{"compound": "monoclinic MgTi(PO4)2", "space_group": "C2/m", "method": "r2SCAN meta-GGA", "volumetric mass density [g/cm^3]": 3.30, "E_compound − E_competing phases [meV atom⁻¹]": 34, "cohesive energy [eV/atom]": 5.77}
{"compound": "monoclinic Pt3P7", "space_group": "P2_1/c", "method": "r2SCAN+rVV10", "volumetric mass density [g/cm^3]": 8.53, "E_compound − E_competing phases [meV atom⁻¹]": 32, "density of states at the Fermi level [per eV per atom]": 0.07}
{"compound": "triclinic BAs3N", "space_group": "P1", "method": "r2SCAN meta-GGA", "volumetric mass density [g/cm^3]": 3.68, "cohesive energy [eV/atom]": 4.43}
{"compound": "triclinic Ga2SnVO4", "space_group": "P1", "method": "r2SCAN+U+rVV10", "volumetric mass density [g/cm^3]": 6.12, "E_compound − E_competing phases [meV atom⁻¹]": 64, "density of states at the Fermi level [per eV per atom]": 0.09}
{"compound": "amorphous Co28Fe54Hf18", "method": "r2SCAN meta-GGA", "remark": "a learned potential made the glass", "specific mass [g/cm^3]": 9.86}
{"compound": "Co2Pt7", "space_group": "P-31m", "method": "GGA-PBEsol", "volumetric mass density [g/cm^3]": 19.23, "average nearest-neighbor distance ⟨dNN⟩ [Å]": 2.653, "cell parameter a [Å]": 4.721, "c-axis lattice parameter [Å]": 6.638, "mean bond length between the Co site and its 12 nearest neighbours [Å]": 2.688}
{"compound": "amorphous Ti71Ta29 oxide", "method": "r2SCAN+rVV10", "remark": "a learned potential made the glass", "gravimetric density [g/cm^3]": 5.250, "E-modulus [GPa]": 105, "⟨CN_cation⟩": 5.54, "mean bond length ⟨d⟩ [Å]": 1.938, "energy of formation ΔEf [eV/atom]": -3.20}
{"compound": "δ-WC", "method": "r2SCAN meta-GGA", "volumetric mass density [g/cm^3]": 15.61, "E_compound − E_competing phases [meV atom⁻¹]": -172, "cohesive energy [eV/atom]": 7.97, "density of states at the Fermi level [per eV per atom]": 0.14, "observed": "density = 15.6 g/cm³ (ceramic, hot-pressed), cohesive energy = 8.31 eV per atom (hexagonal, atomization energy from thermochemical data at 298 K)"}
{"compound": "amorphous As19Te81", "method": "r2SCAN+rVV10", "gravimetric density [g/cm^3]": 5.593, "mean coordination number ⟨r⟩": 2.383, "mean bond length ⟨d⟩ [Å]": 2.761, "energy of formation ΔEf [eV/atom]": 0.122}
{"compound": "orthorhombic Sn2VO6", "space_group": "Pnma", "method": "r2SCAN+U+rVV10", "volumetric mass density [g/cm^3]": 6.10, "E_compound − E_competing phases [meV atom⁻¹]": 30}
{"compound": "tetragonal MoTc2Si", "space_group": "P4_2/n", "method": "r2SCAN meta-GGA", "volumetric mass density [g/cm^3]": 9.34, "E_compound − E_competing phases [meV atom⁻¹]": 66, "cohesive energy [eV/atom]": 5.96, "density of states at the Fermi level [per eV per atom]": 0.68}
{"compound": "cubic Ca4Po3Te", "space_group": "Pm-3m", "method": "r2SCAN meta-GGA", "volumetric mass density [g/cm^3]": 5.533, "average nearest-neighbor distance ⟨dNN⟩ [Å]": 3.250, "cell parameter a [Å]": 6.500, "mean Po–neighbor distance (6 nearest neighbors) [Å]": 3.250, "mean Te–neighbor distance (6 nearest neighbors) [Å]": 3.250}
{"compound": "tetragonal RuVO4", "space_group": "P-42_1m", "method": "r2SCAN meta-GGA", "volumetric mass density [g/cm^3]": 5.97, "E_compound − E_competing phases [meV atom⁻¹]": 21, "cohesive energy [eV/atom]": 5.63, "density of states at the Fermi level [per eV per atom]": 0.07}
{"compound": "cubic Ca2AgSn", "space_group": "Fm-3m", "method": "r2SCAN meta-GGA", "volumetric mass density [g/cm^3]": 4.804, "average nearest-neighbor distance ⟨dNN⟩ [Å]": 3.253, "cell parameter a [Å]": 7.513, "mean bond length between the Sn site and its 8 nearest neighbours [Å]": 3.253}
{"compound": "triclinic Sc3WN5", "space_group": "P1", "method": "r2SCAN meta-GGA", "volumetric mass density [g/cm^3]": 5.84, "cohesive energy [eV/atom]": 6.41}
{"compound": "Ag2GeO3", "space_group": "Cmc21", "method": "r2SCAN+rVV10", "volumetric mass density [g/cm^3]": 6.64, "E_compound − E_competing phases [meV atom⁻¹]": 61, "cohesive energy [eV/atom]": 4.10}